r2SCAN+rVV10 with HSE06 band edges run on AgAuCl4 (space group C2/c), fluorine-on-chlorine substitution (FCl), site (0.12, 0.02, 0.41), multiplicity 8, Wyckoff letter f finished: transition level above valence band (+1/0) = 0.17 eV, transition level below conduction band (+1/0) = 1.60 eV
HSE run on Ca2ScCrO6 (space group P21/c) finished: calculated least direct gap = 1.79 eV
PBEsol+DMFT run on Pt2Ni3 (space group R-3m) finished: largest lasting moment of a d shell in the paramagnet = 0.479 μB, largest instantaneous moment of a d shell = 1.059 μB, mass enhancement of the quasiparticles = 2.337
r²SCAN run on CoNi2Ge2 (space group C2/c) finished: net magnetic moment = 0.00 μB/atom
r²SCAN run on diamond cubic Si (space group Fd-3m), Au on Si's site next to a vacancy of Si finished: binding energy (positive if they attract) (Au_Si(-1) + v_Si(0) → Au_Si–v_Si(-1)) = 3.66 eV
r2SCAN+U run on MnSeO4 (space group Cmcm) finished: highest phonon frequency = 945 cm-1, highest longitudinal phonon frequency at gamma = 945 cm-1, mean phonon frequency = 381 cm-1, Debye temperature of the mean phonon frequency = 731 K, widest phonon gap = 275 cm-1, zero point energy = 70.9 meV/atom
PBEsol+DMFT run on Ca2RhO4 (space group I4/mmm) finished: largest lasting moment of a d shell in the paramagnet = 0.388 μB, largest instantaneous moment of a d shell = 1.360 μB, mass enhancement of the quasiparticles = 1.438
r²SCAN run on Sc2PdZn (space group Fm-3m) finished: electrons per atom (filled shells, Sc 3d) = 1.9, band centre from the Fermi level (filled shells, Sc 3d) = -1.93 eV, electrons per atom (filled shells, Pd 4d) = 9.3, band centre from the Fermi level (filled shells, Pd 4d) = -3.62 eV, electrons per atom (filled shells, Zn 3d) = 9.9, band centre from the Fermi level (filled shells, Zn 3d) = -7.38 eV
GGA-PBEsol run on ZrV2C (space group Cmcm) finished: density of states within about 0.2 eV of the Fermi level = 0.743 states/eV per atom
r2SCAN+rVV10 run on RbAu (space group F-43m), (311) surface (remark: perhaps lowered by a distortion) finished: surface energy = 0.04 J/m2
HSE06 + SOC run on Mg2SiO4 (space group P-3m1), holes finished: Seebeck coefficient at 600 K (doping 1e+18 per cm³) = 758 μV/K, Seebeck coefficient at 600 K (doping 1e+19 per cm³) = 560 μV/K, Seebeck coefficient at 600 K (doping 1e+20 per cm³) = 363 μV/K, Seebeck coefficient at 600 K (doping 1e+21 per cm³) = 176 μV/K
r2SCAN+rVV10 run on hexagonal BeO(10-10) on an orthorhombic BaCO3(100) substrate finished: work of separation = 1.16 J/m², shortest distance across = 1.69 Å, interface dipole = 0.628 eV
HSE run on ordered Hf0.5Zr0.5O2 (space group Pc), vacant zirconium site (VZr), ordered alloy structure (remark: v_Zr(0) can rearrange into a lower defect; the host may rearrange around v_Zr(0); the host may rearrange around v_Zr(-1); v_Zr can rearrange into a lower defect) finished: transition level above valence band (0/-1) = 1.53 eV, transition level below conduction band (0/-1) = 4.05 eV
r²SCAN run on Sc2B2O4SeS (space group Cm) finished: formation energy = -2.58 eV/atom
r2SCAN+rVV10 run on BaSrCa2Te4 (space group P2/m), at T = 600 K finished: lattice thermal conductivity (a) = 2.3 W/(m K), lattice thermal conductivity (b) = 2.4 W/(m K), lattice thermal conductivity (c) = 2.3 W/(m K)
r2SCAN+rVV10 run on P2/c ScTaO4(010) on R-3c Al2O3(01-12) finished: work of separation = 2.47 J/m², shortest distance across = 1.87 Å, interface dipole = -0.859 eV
r2SCAN+rVV10 run on SrMgSn2Cl8 (space group P2/m) finished: energy above hull = 84 meV/atom, cohesive energy = 3.59 eV/atom, density = 3.12 g/cm³, formation energy with spin-orbit coupling = -1.814 eV/atom
r²SCAN run on ZnBe2Se3 (space group Cc) finished: electronic permittivity by r2SCAN = 5.87
r²SCAN run on VWAs4 (space group Cm) finished: field gradient Vzz (V) = -2.66 ×10²¹ V/m², field gradient's asymmetry (V) = 0.80, quadrupole coupling size (V) = 3.35 MHz, highest NQR line (V) = 0.669 MHz, field gradient Vzz (W) = 14.0 ×10²¹ V/m², field gradient's asymmetry (W) = 0.98
r2SCAN+rVV10 run on ordered Ba0.5Sr0.5S (space group R-3m) finished: quadrupole coupling size (Sr) = 7.99 MHz, highest NQR line (Sr) = 1.33 MHz, field gradient Vzz (S) = -0.096 ×10²¹ V/m², field gradient's asymmetry (S) = 0.00, quadrupole coupling size (S) = 0.161 MHz, highest NQR line (S) = 0.080 MHz
r²SCAN run on ordered Ag3In0.25Al0.75 (space group P4/mmm) finished: electrons per atom (filled shells, Al 3p) = 2.6, band centre from the Fermi level (filled shells, Al 3p) = -3.49 eV
r2SCAN + SOC run on CaGeTe2 (space group Pm) finished: valence spin splitting = 210 meV, valence spin splitting coefficient α = 1.9 eV Å, conduction spin splitting = 100 meV
r²SCAN run on CdRhTeO6 (space group P-31c) finished: sizes of spin moments (with spin-orbit coupling, Rh) = 0.48 μB, net spin moment (with spin-orbit coupling) = 0.99 μB per formula unit
r²SCAN run on Sc4IrAu2 (space group R-3m) finished: calculated band gap with spin-orbit coupling = 0.00 eV
HSE06+D3(BJ) run on InGaSSe (space group P3m1), (0001)-plane biaxial strain: -0.75% finished: calculated band gap = 1.57 eV
r²SCAN run on MnFeRu4Ga2 (space group P4/mmm) (remark: metallic, and in good metals electrons carry most of the heat) finished: bulk over shear modulus = 1.85, longitudinal sound speed = 6.22 km/s, transverse sound speed = 3.49 km/s, mean sound speed = 3.88 km/s, Debye temperature = 489 K, minimum lattice thermal conductivity = 1.3 W/(m K)
HSEsol run on Y2SiS (space group R-3m) finished: lowest optical phonon at the zone centre (negative if imaginary) = 138.2 cm⁻¹
r²SCAN run on Ta2Si (space group I4/mcm) finished: highest mode slope = 3.4 cm-1/GPa, highest mode Gruneisen parameter = 1.76, least Gruneisen parameter of modes from 50 cm-1 = 1.3, bulk modulus = 229 GPa
r2SCAN+rVV10 run on C10H11MnO3 (space group P21/m) finished: electron mass (along b) = 6.4 m_e, electron mass (at 10° from [101]) = 9.5 m_e, electron mass (at 15° from [10−1]) = 12 m_e
r²SCAN run on Ni5CuGa6 (space group Cmmm) finished: colour CIELAB (L*) = 76, colour CIELAB (a*) = -6, colour CIELAB (b*) = 4, colour CIELAB (C*) = 7
r²SCAN run on TlEuMo2O8(100) surface (space group P4/nnc), outermost layer 2 O, subsurface 2 O and TlEuMo2 finished: surface energy = 0.40 J/m2
r²SCAN run on La3Zn4Ge2 (space group C2/m) finished: reflectance (450 nm) = 44 %, reflectance (550 nm) = 50 %, reflectance (633 nm) = 50 %, reflectance (650 nm) = 51 %